DFT results

[r2SCAN+rVV10] AgLuTe2 (#156): cell volume V (Z = 1) = 122.2 Å³, volume per atom = 30.54 Å³
[DFT (PBEsol)] Ga5InSr2Zn2 (#5): conventional cell volume = 418.2 Å³, number of formula units Z = 2, volume per atom = 20.91 Å³
[DFT (r2SCAN)] gallium nitride (GaN) (#136): unit-cell volume (8 atoms) = 95.67 Å³
[DFT (PBEsol)] As2NbSi2Ta (#99): conventional cell volume = 94.96 Å³, number of formula units Z = 1
[DFT (r2SCAN)] ScZr3 (Pmm2): cell volume (4 atoms) = 94.52 Å³
[DFT (r2SCAN)] B36ScV17 (#191): unit cell volume = 424.4 Å³, number of atoms in the cell = 54
[r2SCAN+rVV10] C9H7Mo2N7O6 (#2): cell volume V = 677.0 Å³, number of atoms in the cell = 62
[hybrid DFT (HSE06)] HfTiZr7 (#187): unit cell volume = 199.6 Å³, number of atoms in the cell = 9
[SevenNet-l3i5 (machine-learned potential)] rock-salt RbF (Fm-3m): cell volume V (Z = 4) = 189.6 Å³
[DFT (r2SCAN)] BiMgPd6 (#123): unit cell volume = 129.4 Å³, number of formula units Z = 1, volume per atom = 16.18 Å³
[rigid-ion Morse (force field)] GeO8SiSn2 (#1): conventional cell volume = 249.9 Å³, number of formula units Z = 2, volume per atom = 10.41 Å³
[r2SCAN+U] CoMgO2 (#227): cell volume V (Z = 16) = 608.0 Å³
[hybrid DFT (HSE06)] Zr3SnO8 (P-43m): unit cell volume = 133.7 Å³, number of atoms in the cell = 12
[PET-OMat-S (machine-learned potential)] Al6BN8Y (#156): unit cell volume (Z = 1) = 174.7 Å³, volume per atom = 10.92 Å³
[BEEF-vdW] YSc3BN5 (Imm2): volume of the conventional unit cell (Z = 2) = 238.6 Å³
[DFT (PBEsol)] Sc2MnVO6 (R3): unit-cell volume (hexagonal axes) = 320.3 Å³, number of atoms in the cell = 30
[DFT (r2SCAN)] CuF5Rb2 (#62): cell volume (Z = 4) = 504.6 Å³
[DFT (PBEsol)] trichromium silicide (Cr3Si) (#225): volume of the conventional unit cell = 179.7 Å³, number of atoms in the cell = 16
[vdW-DF3-opt1] LaPd2Sb2Sr (#164): unit cell volume = 153.8 Å³, number of formula units Z = 1
[DFT (PBE)] tetragonal samarium vanadate (#141): conventional cell volume (24 atoms) = 344.6 Å³
[DFT (r2SCAN)] Ag5Zr (#189): volume of the unit cell (6 atoms) = 107.9 Å³
[MACE-MPA-0 (machine-learned potential)] NaBaHfBiO6 (F-43m): volume of the conventional unit cell = 590.1 Å³, number of atoms in the cell = 40, volume per atom = 14.75 Å³
[DFT (r2SCAN)] CdNa2O2 (#139): conventional cell volume = 152.2 Å³, number of atoms in the cell = 10, volume per atom = 15.22 Å³
[DFT (r2SCAN)] silver oxide (Ag2O) (#74): unit cell volume = 197.5 Å³, number of formula units Z = 4
[HSE06+D3] thiogallate-type cadmium thioaluminate: conventional cell volume = 305.1 Å³, number of atoms in the cell = 14, volume per atom = 21.79 Å³
[PBE+U] Co3Eu4Ga16 (#123): unit-cell volume = 429.9 Å³, number of atoms in the cell = 23
[vdW-DF3-opt2] silica (SiO2) (#164): conventional cell volume = 28.61 Å³, number of atoms in the cell = 3
[DFT (r2SCAN)] Br2CaH2O2Sn (#156): unit-cell volume = 146.3 Å³, number of formula units Z = 1
[DFT (r2SCAN)] Ga2Mg3P4 (#121): volume of the conventional unit cell (18 atoms) = 381.1 Å³
[hybrid DFT (HSE06)] Ti4W5 (#139): cell volume (18 atoms) = 289.9 Å³, volume per atom = 16.11 Å³
[DFT (LDA)] Hg2Se3TeZn2 (#156): cell volume (8 atoms) = 207.7 Å³, volume per atom = 25.96 Å³
[DFT (r2SCAN)] L10 GaMn: unit cell volume (Z = 1) = 28.24 Å³